[r²SCAN+U] PbLa2ThW4O14 (C2/m): unit cell volume = 600.6 Å³, number of atoms in the cell = 44
[optB88-vdW] HfTeH2 (#166): unit cell volume (hexagonal axes) = 355.1 Å³, number of formula units Z = 6, volume per atom = 14.80 Å³
[HSE] Ba2ZrSnO6 (#225): unit cell volume = 573.8 Å³, number of atoms in the cell = 40
[GGA-PBEsol] TiCo (#187): unit cell volume = 25.89 Å³, number of formula units Z = 1
[PET-OMat-S (machine-learned potential)] Ba2CaScSb2 (#115): unit cell volume (Z = 1) = 215.0 Å³
[GGA-PBE] TiTaSe2Te2 (#6): unit cell volume (6 atoms) = 163.8 Å³
[HSEsol] Ba5Al16S29 (#1): unit cell volume (50 atoms) = 1136 Å³
[r²SCAN+U] Tm2Cu(SO4)2(TeO3)2 (P-1): unit cell volume (21 atoms) = 273.2 Å³